Simulation summary

At the r²SCAN level, Ti(CO$_{3}$)$_{2}$ (titanium(IV) carbonate) (P2$_{1}$/c) shows an elastic stiffness constant C$_{11}$ of 166 GPa, an elastic stiffness constant C$_{12}$ of 19.7 GPa, an elastic stiffness constant C$_{13}$ of 14.1 GPa, an elastic stiffness constant C$_{22}$ of 144 GPa, an elastic stiffness constant C$_{23}$ of 34.1 GPa and an elastic stiffness constant C$_{33}$ of 28.5 GPa.
According to HSE06+SOC, mobile electrons in InP (indium monophosphide) has a Seebeck coefficient at room temperature and a carrier concentration of 1e+18 cm⁻³ of -192 μV K⁻¹ and a Seebeck coefficient at room temperature and a carrier concentration of 1e+19 cm⁻³ of -61 μV K⁻¹.